Computed values

Q: What does r2SCAN give for PdCuSn2 (P2_1/m, monoclinic)?
A: The Pd 4d partial density of states at the Fermi level per eV per Pd atom is 0.16, the Cu 3d partial density of states at the Fermi level per eV per Cu atom is 0.096, the Sn 5s partial density of states at the Fermi level per eV per Sn atom is 0.081 and the Sn 5p partial density of states at the Fermi level per eV per Sn atom is 0.37.

Q: What does r2SCAN give for Pt4Zn (I4/m, tetragonal)?
A: The Pt 5d partial density of states at the Fermi level per eV per Pt atom is 1.16 and the Zn 3d partial density of states at the Fermi level per eV per Zn atom is 0.009.

Q: What does r2SCAN give for Sc2Pd3Ga5 (Cmc2_1, orthorhombic)?
A: The Sc 3d partial density of states at the Fermi level per eV per Sc atom is 0.66, the Pd 4d partial density of states at the Fermi level per eV per Pd atom is 0.16, the Ga 4s partial density of states at the Fermi level per eV per Ga atom is 0.040 and the Ga 4p partial density of states at the Fermi level per eV per Ga atom is 0.29.

Q: What does r2SCAN give for NbNiAs (Pnma)?
A: The Nb 4d partial density of states at the Fermi level per eV per Nb atom is 0.24, the Ni 3d partial density of states at the Fermi level per eV per Ni atom is 0.15, the As 4s partial density of states at the Fermi level per eV per As atom is 0.004 and the As 4p partial density of states at the Fermi level per eV per As atom is 0.040.

Task: estimate the r2SCAN result for YMn2PN (Cmcm, orthorhombic).
Answer: Y 4d partial density of states at the Fermi level per eV per Y atom 0.29, Mn 3d partial density of states at the Fermi level per eV per Mn atom 0.70, P 3p partial density of states at the Fermi level per eV per P atom 0.14 and N 2p partial density of states at the Fermi level per eV per N atom 0.075

Q: What does r2SCAN give for La6ZnAl5 (Cmmm, orthorhombic)?
A: The La 5d partial density of states at the Fermi level per eV per La atom is 0.67, the La 4f partial density of states at the Fermi level per eV per La atom is 0.084, the Zn 3d partial density of states at the Fermi level per eV per Zn atom is 0.010 and the Al 3p partial density of states at the Fermi level per eV per Al atom is 0.32.

Q: What does r2SCAN give for CaPt4Tl (F-43m, cubic)?
A: The Ca 3d partial density of states at the Fermi level per eV per Ca atom is 0.068, the Pt 5d partial density of states at the Fermi level per eV per Pt atom is 0.31, the Tl 6s partial density of states at the Fermi level per eV per Tl atom is 0.021 and the Tl 6p partial density of states at the Fermi level per eV per Tl atom is 0.12.

Q: What does r2SCAN give for lanthanum dicarbide (C2/c, monoclinic)?
A: The La 5d partial density of states at the Fermi level per eV per La atom is 0.42, the La 4f partial density of states at the Fermi level per eV per La atom is 0.094 and the C 2p partial density of states at the Fermi level per eV per C atom is 0.15.